DFT results

formula & space group & method & result \\
\hline
tetragonal ordered Mg0.75Zn0.25O & P4/mmm & DFT (LDA) & unit-cell volume 73.02 Å³; number of atoms in the cell 8 \\
tetragonal Ta3Co2Cu & P4/mmm & DFT (r2SCAN) & cell volume 84.88 Å³; number of formula units Z 1 \\
monoclinic RhH2Cl6 & C2/c & r2SCAN+rVV10 & unit cell volume (36 atoms) 758.9 Å³; volume per atom 21.08 Å³ \\
orthorhombic MnPd3Cu4 & Immm & DFT (r2SCAN) & volume of the unit cell 212.2 Å³; number of atoms in the cell 16; volume per atom 13.26 Å³ \\
tetragonal CaFePdSi2 & I-4m2 & PET-OMat-S (machine-learned potential) & unit cell volume (Z = 2) 163.8 Å³ \\
orthorhombic TlGaAlP3 & Imm2 & DFT-PBEsol & unit-cell volume (Z = 2) 267.7 Å³ \\
tetragonal Ti6MoFe & I4/mmm & DFT-PBEsol & unit-cell volume (Z = 2) 244.5 Å³ \\
cubic Ti6CuPd & Pm-3 & DFT-PBEsol & volume of the conventional unit cell 122.3 Å³; number of atoms in the cell 8 \\
MgAg2F8 & I422 & DFT (LDA) & unit cell volume (Z = 2) 258.5 Å³ \\
monoclinic ordered Rb0.875Li0.125C6Cl & Pm & r2SCAN+rVV10 & cell volume (64 atoms) 945.3 Å³ \\
tetragonal WNi7 & I4/mmm & MACE-MPA-0 (machine-learned potential) & unit cell volume (16 atoms) 183.5 Å³ \\
C-type gadolinia & - & BLYP & cell volume V (80 atoms) 1318 Å³ \\
cubic PdIn & Pm-3m & DFT (r2SCAN) & volume of the conventional unit cell (2 atoms) 34.86 Å³ \\
monoclinic ordered Ba3BiI0.5Br1.5 & C2/m & r2SCAN+rVV10 & unit-cell volume (24 atoms) 972.0 Å³ \\
orthorhombic CdAsP & Pna21 & HSEsol & volume of the conventional unit cell 294.5 Å³; number of formula units Z 4 \\
tetragonal ZrSiSe4 & I41/a & hybrid DFT (HSE06) & volume of the conventional unit cell (24 atoms) 525.5 Å³ \\